NiIr2 (Cmcm) by r2SCAN -> magnetic moment per formula unit 0.00 μB